CeFe2P2 (space group I4/mmm) by r2SCAN meta-GGA -> permittivity at 633 nm (ε1) -0.39, permittivity at 633 nm (ε2) 20
Sc8As3P3S (space group R-3m) by r2SCAN meta-GGA -> permittivity at 633 nm (ε1) 6.9, permittivity at 633 nm (ε2) 11
TiCoPtAl (space group F-43m) by r2SCAN meta-GGA -> permittivity at 633 nm (ε1) 20, permittivity at 633 nm (ε2) 17
orthorhombic Sc$_2$Ni$_4$Zn$_5$ (space group Fmmm) by r2SCAN meta-GGA -> permittivity at 633 nm (ε1) 0.27, permittivity at 633 nm (ε2) 17
hexagonal W$_2$Ni$_3$Si (space group P6$_3$/mmc) by r2SCAN meta-GGA -> permittivity at 633 nm (ε1) 2.8, permittivity at 633 nm (ε2) 27
tetragonal Pt$_2$Ge (space group P4/nmm) by r2SCAN meta-GGA -> permittivity at 633 nm (ε1) -2.6, permittivity at 633 nm (ε2) 20
tetragonal Hf$_2$TiIn (space group P4/mmm) by r2SCAN meta-GGA -> permittivity at 633 nm (ε1) -1.9, permittivity at 633 nm (ε2) 24
orthorhombic HfTaB$_4$ (space group Immm) by r2SCAN meta-GGA -> permittivity at 633 nm (ε1) -7.8, permittivity at 633 nm (ε2) 15
tetragonal TaNb$_2$Pd (space group P4mm) by r2SCAN meta-GGA -> permittivity at 633 nm (ε1) -7.7, permittivity at 633 nm (ε2) 32
tetragonal VFe$_8$ (space group I4/mmm) by r2SCAN meta-GGA -> permittivity at 633 nm (ε1) 0.87, permittivity at 633 nm (ε2) 24
cubic MnZn$_6$ (space group Fm$\bar{3}$m) by r2SCAN meta-GGA -> permittivity at 633 nm (ε1) -10, permittivity at 633 nm (ε2) 29
tetragonal ScMg$_2$Rh$_4$In (space group P4/mmm) by r2SCAN meta-GGA -> permittivity at 633 nm (ε1) -1.7, permittivity at 633 nm (ε2) 19